formula; symmetry; case; method; ΔE_f [eV per atom]
Br3CeF; Pmma; -; r2SCAN+rVV10; -2.33
CaGe4Ni2Sn2Sr; Aem2; periodic 2/2 multilayer; PET-OMat-S (machine-learned potential); -0.40